DFT results

Calculations on the 119Sn Mössbauer spectrum of La2PdSn3 [Cm] with r2SCAN yield a mean isomer shift δ with respect to CaSnO$_3$ or SnO$_2$ of 2.04 mm/s.